First-principles data

r2SCAN gives ZrTi2In4 (I4/mmm) an imaginary part of the interband dielectric function at 0.5 eV of 36, an imaginary part of the interband dielectric function at 0.75 eV of 29, an imaginary part of the interband dielectric function at 1 eV of 25, an imaginary part of the interband dielectric function at 1.25 eV of 22, an imaginary part of the interband dielectric function at 1.5 eV of 21 and an imaginary part of the interband dielectric function at 2 eV of 19.
r2SCAN predicts that Y3MgIr3Zn2 (Amm2) has an imaginary part of the interband dielectric function at 3 eV of 14 and an imaginary part of the interband dielectric function at 5 eV of 7.5.
r2SCAN gives monoclinic Al11PdLa (C2/m) an imaginary part of the interband dielectric function at 0.5 eV of 159, an imaginary part of the interband dielectric function at 0.75 eV of 111, an imaginary part of the interband dielectric function at 1 eV of 82, an imaginary part of the interband dielectric function at 1.25 eV of 61, an imaginary part of the interband dielectric function at 1.5 eV of 44 and an imaginary part of the interband dielectric function at 2 eV of 27.
r2SCAN gives tetragonal Zn5AuAg2 (I4/mmm) an imaginary part of the interband dielectric function at 3 eV of 11 and an imaginary part of the interband dielectric function at 5 eV of 2.7.
r2SCAN predicts that Ir2Si3 (P63/mmc) has an imaginary part of the interband dielectric function at 3 eV of 9.7 and an imaginary part of the interband dielectric function at 5 eV of 9.4.
r2SCAN predicts that tetragonal AlGa6Mg (P4/mmm) has an imaginary part of the interband dielectric function at 0.5 eV of 85, an imaginary part of the interband dielectric function at 0.75 eV of 67, an imaginary part of the interband dielectric function at 1 eV of 41, an imaginary part of the interband dielectric function at 1.25 eV of 33, an imaginary part of the interband dielectric function at 1.5 eV of 45 and an imaginary part of the interband dielectric function at 2 eV of 47.
r2SCAN predicts that CaY2Al (Immm) has an imaginary part of the interband dielectric function at 3 eV of 9.6 and an imaginary part of the interband dielectric function at 5 eV of 4.9.
r2SCAN predicts that tetragonal InZn8Ni4 (I4/mmm) has an imaginary part of the interband dielectric function at 3 eV of 19 and an imaginary part of the interband dielectric function at 5 eV of 5.1.
r2SCAN+rVV10 gives cubic BiPtCa (F-43m) an imaginary part of the interband dielectric function at 3 eV of 16 and an imaginary part of the interband dielectric function at 5 eV of 10.
r2SCAN+U gives cubic Ni4Ag3YO12 (Im-3) an imaginary part of the interband dielectric function at 0.5 eV of 16, an imaginary part of the interband dielectric function at 0.75 eV of 16, an imaginary part of the interband dielectric function at 1 eV of 8.3, an imaginary part of the interband dielectric function at 1.25 eV of 7.3, an imaginary part of the interband dielectric function at 1.5 eV of 7.6 and an imaginary part of the interband dielectric function at 2 eV of 6.7.
r2SCAN gives orthorhombic SrF (Fddd) an imaginary part of the interband dielectric function at 0.5 eV of 27, an imaginary part of the interband dielectric function at 0.75 eV of 22, an imaginary part of the interband dielectric function at 1 eV of 17, an imaginary part of the interband dielectric function at 1.25 eV of 9.0, an imaginary part of the interband dielectric function at 1.5 eV of 6.6 and an imaginary part of the interband dielectric function at 2 eV of 2.0.
r2SCAN predicts that ZrTiCr4 (F-43m) has an imaginary part of the interband dielectric function at 0.5 eV of 53, an imaginary part of the interband dielectric function at 0.75 eV of 57, an imaginary part of the interband dielectric function at 1 eV of 50, an imaginary part of the interband dielectric function at 1.25 eV of 49, an imaginary part of the interband dielectric function at 1.5 eV of 39 and an imaginary part of the interband dielectric function at 2 eV of 32.
r2SCAN predicts that monoclinic Ga2Pd8Sc (C2/m) has an imaginary part of the interband dielectric function at 3 eV of 13 and an imaginary part of the interband dielectric function at 5 eV of 6.6.
r2SCAN gives bcc Mg an imaginary part of the interband dielectric function at 0.5 eV of 22, an imaginary part of the interband dielectric function at 0.75 eV of 108, an imaginary part of the interband dielectric function at 1 eV of 82, an imaginary part of the interband dielectric function at 1.25 eV of 28, an imaginary part of the interband dielectric function at 1.5 eV of 14 and an imaginary part of the interband dielectric function at 2 eV of 6.2.
r2SCAN gives hexagonal GaCuTa4C2 (P-6m2) an imaginary part of the interband dielectric function at 0.5 eV of 28, an imaginary part of the interband dielectric function at 0.75 eV of 39, an imaginary part of the interband dielectric function at 1 eV of 59, an imaginary part of the interband dielectric function at 1.25 eV of 46, an imaginary part of the interband dielectric function at 1.5 eV of 34 and an imaginary part of the interband dielectric function at 2 eV of 20.
r2SCAN predicts that orthorhombic Au5Li3 (Cmmm) has an imaginary part of the interband dielectric function at 3 eV of 7.1 and an imaginary part of the interband dielectric function at 5 eV of 4.3.
r2SCAN gives orthorhombic In3Ag3Y2Ca (Amm2) an imaginary part of the interband dielectric function at 0.5 eV of 27, an imaginary part of the interband dielectric function at 0.75 eV of 41, an imaginary part of the interband dielectric function at 1 eV of 45, an imaginary part of the interband dielectric function at 1.25 eV of 34, an imaginary part of the interband dielectric function at 1.5 eV of 24 and an imaginary part of the interband dielectric function at 2 eV of 18.
r2SCAN predicts that orthorhombic Sc2SbSe (Pmmn) has an imaginary part of the interband dielectric function at 0.5 eV of 2.7, an imaginary part of the interband dielectric function at 0.75 eV of 9.0, an imaginary part of the interband dielectric function at 1 eV of 9.2, an imaginary part of the interband dielectric function at 1.25 eV of 8.3, an imaginary part of the interband dielectric function at 1.5 eV of 8.9 and an imaginary part of the interband dielectric function at 2 eV of 9.0.
r2SCAN predicts that LaSc2Ag (P4/mmm) has an imaginary part of the interband dielectric function at 0.5 eV of 46, an imaginary part of the interband dielectric function at 0.75 eV of 43, an imaginary part of the interband dielectric function at 1 eV of 37, an imaginary part of the interband dielectric function at 1.25 eV of 31, an imaginary part of the interband dielectric function at 1.5 eV of 26 and an imaginary part of the interband dielectric function at 2 eV of 20.
r2SCAN predicts that Ca6InGa (I4/mmm) has an imaginary part of the interband dielectric function at 3 eV of 4.1 and an imaginary part of the interband dielectric function at 5 eV of 3.2.
r2SCAN gives tetragonal FeRh2Si (P4/mmm) an imaginary part of the interband dielectric function at 0.5 eV of 13, an imaginary part of the interband dielectric function at 0.75 eV of 13, an imaginary part of the interband dielectric function at 1 eV of 17, an imaginary part of the interband dielectric function at 1.25 eV of 22, an imaginary part of the interband dielectric function at 1.5 eV of 24 and an imaginary part of the interband dielectric function at 2 eV of 18.
r2SCAN predicts that SmAuSn (P63mc) has an imaginary part of the interband dielectric function at 3 eV of 13 and an imaginary part of the interband dielectric function at 5 eV of 8.6.
r2SCAN predicts that cubic RhNi3Se4 (P-43m) has an imaginary part of the interband dielectric function at 0.5 eV of 60, an imaginary part of the interband dielectric function at 0.75 eV of 54, an imaginary part of the interband dielectric function at 1 eV of 42, an imaginary part of the interband dielectric function at 1.25 eV of 28, an imaginary part of the interband dielectric function at 1.5 eV of 26 and an imaginary part of the interband dielectric function at 2 eV of 12.
r2SCAN gives rhombohedral ZnCu8Ca3 (R3m) an imaginary part of the interband dielectric function at 0.5 eV of 142, an imaginary part of the interband dielectric function at 0.75 eV of 60, an imaginary part of the interband dielectric function at 1 eV of 36, an imaginary part of the interband dielectric function at 1.25 eV of 21, an imaginary part of the interband dielectric function at 1.5 eV of 12 and an imaginary part of the interband dielectric function at 2 eV of 12.
r2SCAN gives tetragonal Ni6Sc2P5 (I4/mmm) an imaginary part of the interband dielectric function at 0.5 eV of 64, an imaginary part of the interband dielectric function at 0.75 eV of 37, an imaginary part of the interband dielectric function at 1 eV of 22, an imaginary part of the interband dielectric function at 1.25 eV of 17, an imaginary part of the interband dielectric function at 1.5 eV of 20 and an imaginary part of the interband dielectric function at 2 eV of 14.
r2SCAN gives tetragonal Pt2TbGe2 (P4/nmm) an imaginary part of the interband dielectric function at 3 eV of 10 and an imaginary part of the interband dielectric function at 5 eV of 8.0.
r2SCAN+rVV10 predicts that PtTe2I (C2/m) has an imaginary part of the interband dielectric function at 0.5 eV of 27, an imaginary part of the interband dielectric function at 0.75 eV of 20, an imaginary part of the interband dielectric function at 1 eV of 17, an imaginary part of the interband dielectric function at 1.25 eV of 21, an imaginary part of the interband dielectric function at 1.5 eV of 16 and an imaginary part of the interband dielectric function at 2 eV of 22.
r2SCAN predicts that tetragonal Al2Pd5Ta (I4/mmm) has an imaginary part of the interband dielectric function at 3 eV of 22 and an imaginary part of the interband dielectric function at 5 eV of 7.3.
r2SCAN predicts that rhombohedral Zn2Au4ScCa (R-3m) has an imaginary part of the interband dielectric function at 0.5 eV of 119, an imaginary part of the interband dielectric function at 0.75 eV of 49, an imaginary part of the interband dielectric function at 1 eV of 28, an imaginary part of the interband dielectric function at 1.25 eV of 18, an imaginary part of the interband dielectric function at 1.5 eV of 12 and an imaginary part of the interband dielectric function at 2 eV of 9.5.
r2SCAN predicts that monoclinic InAu6Cu2 (C2/m) has an imaginary part of the interband dielectric function at 3 eV of 8.5 and an imaginary part of the interband dielectric function at 5 eV of 5.0.
r2SCAN predicts that Ca4Ag2In (P63/mmc) has an imaginary part of the interband dielectric function at 0.5 eV of 80, an imaginary part of the interband dielectric function at 0.75 eV of 60, an imaginary part of the interband dielectric function at 1 eV of 48, an imaginary part of the interband dielectric function at 1.25 eV of 24, an imaginary part of the interband dielectric function at 1.5 eV of 16 and an imaginary part of the interband dielectric function at 2 eV of 7.4.
r2SCAN predicts that tetragonal Fe2ZrB2 (I4/mmm) has an imaginary part of the interband dielectric function at 0.5 eV of 50, an imaginary part of the interband dielectric function at 0.75 eV of 51, an imaginary part of the interband dielectric function at 1 eV of 44, an imaginary part of the interband dielectric function at 1.25 eV of 35, an imaginary part of the interband dielectric function at 1.5 eV of 27 and an imaginary part of the interband dielectric function at 2 eV of 19.